DFT results

r2SCAN predicts that Ba2InBiO6 (space group Fm-3m) has a lowest optical phonon at the zone centre (negative if imaginary) of -108.0 cm⁻¹.
PET-OMat-S (machine-learned potential) predicts that SrCdAgSn2 (space group I-4m2) has a lowest optical phonon at the zone centre (negative if imaginary) of 18.77 cm⁻¹.
vdW-DF-cx predicts that Sn2HgMgP4 (space group I-4, No. 82) has a lowest optical phonon at the zone centre (negative if imaginary) of 47.59 cm⁻¹.
PET-OMat-S (machine-learned potential) gives Al3Cu2AgZrSc2 (space group Amm2, No. 38) a lowest optical phonon at the zone centre (negative if imaginary) of 114.9 cm⁻¹.
r2SCAN+rVV10 gives Ge2Te3 (space group R-3m, No. 166) a lowest optical phonon at the zone centre (negative if imaginary) of 41.32 cm⁻¹.
PBEsol predicts that CuNb2CS2 (space group P3m1, No. 156) (at 7.5 GPa) has a lowest optical phonon at the zone centre (negative if imaginary) of 103.2 cm⁻¹.
MACE-MPA-0 (machine-learned potential) predicts that Zn4Au4Y2CaSr (space group C2/m, No. 12) has a lowest optical phonon at the zone centre (negative if imaginary) of 40.89 cm⁻¹.
r2SCAN gives Au2RbPS4 (space group I222, No. 23) a lowest optical phonon at the zone centre (negative if imaginary) of 21.65 cm⁻¹.